Mg1 O2 Zn1 (P-6m2, no. 187) was studied in r2SCAN, where its conventional cell volume equals 44.63 Å³ and its number of formula units Z equals 1. Within r2SCAN, Br4 Ca1 Eu4 F6 (I4/mmm, no. 139) is found to have a conventional cell volume (Z = 2) of 600.3 Å³.